{"compound": "CaWB4", "space_group": "Pbam", "method": "DFT (r2SCAN)", "nearest neighbours (B–B) [Å]": 1.80, "nearest neighbours (W–B) [Å]": 2.33, "nearest neighbours (Ca–B) [Å]": 2.65}
{"compound": "BaTi2O5", "space_group": "C2", "method": "hybrid DFT (HSE06)", "electronic permittivity": 4.52, "refractive index": 2.13, "birefringence": 0.046, "reflectance below the gap": 0.130, "electronic polarisability [Å³ per formula unit]": 13.2}
{"compound": "BaSr5S6", "space_group": "C2/m", "method": "r2SCAN and r2SCAN+rVV10", "static dielectric constant": 10.8}
{"compound": "CuTe (001) [Pmmn] on top of CoSi2 (111) [Fm-3m]", "method": "r2SCAN+rVV10", "work of separation [J/m²]": 0.440, "shortest distance across [Å]": 2.75, "contact potential [eV]": -0.744}